First-principles data

Ba2SrCu3F14 [C2/c]; DFT-HSE06; computed least direct gap: 1.97 eV
amorphous Zr₀.₅₃Ta₀.₃₅Y₀.₁₂Ox; r2SCAN with HSE06's shift (remark: a learned potential made the glass); computed Tauc gap: 4.954 eV; refractive index at 633 nm: 2.127
MoCo₂Ru [P4/mmm, No. 123]; DFT-r2SCAN; colour CIELAB (L*): 86; colour CIELAB (a*): -1; colour CIELAB (b*): 0.00; colour CIELAB (C*): 1
CoPt₅Sb [P4/mmm, No. 123]; DFT-r2SCAN; plasma frequency: 3.92 eV; rms Fermi velocity: 4.70 ×10⁵ m/s; resistivity times mean free path: 16.9 ×10⁻¹⁶ Ω m²; lowest plasma frequency: 3.85 eV; highest plasma frequency: 4.06 eV; resistivity times mean free path along best axis: 16.7 ×10⁻¹⁶ Ω m²
Y₃HfAs₄ (0 1 0) [Cmmm, No. 65], top layer Y₂As, then As; DFT-r2SCAN; work function: 3.3 eV
SrC₂ [Pa-3, No. 205]; r2SCAN+rVV10; density: 3.21 g/cm³; energy above competing phases: 68 meV/atom; cohesive energy: 5.89 eV/atom [expt.: SrC2 (tetragonal, I4/mmm): density 3.2 g/cm³]
ordered Hg₀.₅Cd₀.₅Te [P3m1, No. 156], lithium-on-mercury substitution (Li_{Hg}), in the growth regime where the defect forms most readily; r2SCAN+rVV10 with HSE06 band edges; formation energy with Fermi level at valence band top (charge +1): 0.95 eV; formation energy with Fermi level at valence band top (charge 0): 0.60 eV; formation energy with Fermi level at valence band top (charge -1): 0.65 eV
VCu [Pm-3m, No. 221], in the VRu lattice; DFT-r2SCAN; computed band gap: 0.0 eV
PdAu₂Te₆ [P-31m, No. 162]; r2SCAN+rVV10; reflectance (450 nm): 77 %; reflectance (550 nm): 83 %; reflectance (633 nm): 84 %; reflectance (650 nm): 84 %
FrCuCl₄ [C2/c, No. 15]; r2SCAN+rVV10; distance to the next valence band: 0.00 eV
CaPt₃Ge [P4mm, No. 99]; DFT-r2SCAN; shear modulus: 53.1 GPa; Young's modulus: 141 GPa; Poisson ratio: 0.33; density: 12.5 g/cm³; hydrostatic bulk modulus: 136 GPa; universal anisotropy index: 0.18
Ca2MgBiSb [Cmc21]; r2SCAN+rVV10; energy of formation: -1.0 eV per atom
Mg2SnGeO6 [C2/m]; DFT-r2SCAN; static permittivity: 18
C₂H₉N₁₁O₈ [C2/c, No. 15]; rVV10 (remark: without LO-TO splitting); top optical phonon: 3485 cm⁻¹
I-43d Cu₁₅Si₄(100)/P6₃/mmc LiO(10-12) junction; r2SCAN+rVV10; shortest distance across: 1.63 Å; interface dipole: 0.92 eV
V₃O₂F₅ [Immm, No. 71], evaluated at temperature T = 600 K; r2SCAN+U; frequency below which heat is carried (50%): 52 cm-1; frequency below which heat is carried (90%): 209 cm-1
W on top of SiGe(110); DFT-r2SCAN; interface energy: 1.55 J/m²
Zr₃Pt₄Sb₄ [I-42m, No. 121]; HSE06 with spin–orbit coupling; undoped carriers of each sign (600 K): 2.1e+14 per cm³; undoped carriers of each sign (900 K): 3.7e+16 per cm³
LaMg₉Ga₃ [C2/m, No. 12]; DFT-r2SCAN; colour CIELAB (L*): 90; colour CIELAB (a*): -1; colour CIELAB (b*): 2; colour CIELAB (C*): 2
orthorhombic CsPbBr3 [Pnma], -2.4% uniaxial strain along [100]; DFT-r2SCAN; longest distance from Pb to its first shell of neighbours: 3.246 Å; mean transverse strain: 0.801 %
BaSrZn2 [P4/mmm]; DFT-r2SCAN; states at the Fermi level: 0.67 per eV per atom
NaGe₂O₂(AsO₄) [C2/c, No. 15]; DFT-r2SCAN; mean electron mass: 1.10 electron masses
SrFeSbO₅ (1 0 0) [C2/c, No. 15]; r2SCAN+U; surface energy: 1.1 J/m²
BaZnSbF [P4/nmm, No. 129]; DFT-r2SCAN; quadrupole coupling size (Zn): 3.75 MHz; highest NQR line (Zn): 1.13 MHz; field gradient Vzz (Sb): -3.71 ×10²¹ V/m²; field gradient's asymmetry (Sb): 0.00; quadrupole coupling size (Sb): 48.8 MHz; highest NQR line (Sb): 14.6 MHz
Mg₂GaCr₃S₈ [R-3m, No. 166], evaluated at temperature T = 600 K; DFT-r2SCAN; median free path (heat carriers): 51 nm; median speed (heat carriers): 3.4 km/s; median lifetime (heat carriers): 14 ps
Ni₃Cr₂Sb(PO₄)₆ [R3, No. 146]; r2SCAN+U; states at the Fermi level per eV per atom of its element (Ni 3d): 0.48; states at the Fermi level per eV per atom of its element (Cr 3d): 0.094; states at the Fermi level per eV per atom of its element (Sb 5s): 0.001; states at the Fermi level per eV per atom of its element (Sb 5p): 0.00; states at the Fermi level per eV per atom of its element (P 3p): 0.008; states at the Fermi level per eV per atom of its element (O 2p): 0.22
MgZn2Te3 [Cmc21]; DFT-r2SCAN; lowest optical phonon at the zone centre (negative if imaginary): 42.01 cm⁻¹
Nb3Cr [Immm]; DFT-r2SCAN; density of states within about 0.2 eV of the Fermi level: 1.030 states/eV per atom; mean Fermi velocity: 4.137 10⁵ m/s
Cd3Hg2Te5 [Imm2]; Stillinger-Weber (force field); lowest optical phonon at the zone centre (negative if imaginary): 37.83 cm⁻¹
Y₆Rh₂S [P2₁/c, No. 14]; DFT-r2SCAN; net moment: 0.1 μB per atom
ordered KTa₀.₅Nb₀.₅O₃ [Cm, No. 8], +1% uniaxial strain parallel to [001]; optB88-vdW; hole mass (harmonic mean over directions): 1.649 m_e
LiBeP [P4/nmm, No. 129]; HSE06 with spin–orbit coupling; undoped conductivity over relaxation time (a, 900 K): 0.00023 ×10¹⁸ per Ω m s; undoped conductivity over relaxation time (c, 900 K): 5.3e-05 ×10¹⁸ per Ω m s